GaAu₂Y₃ [P4/mmm] by r2SCAN → cell volume V 137.9 Å³, number of formula units Z 1
CoPuH₈ [Fm-3m] by r2SCAN → unit cell volume (Z = 4) 260.8 Å³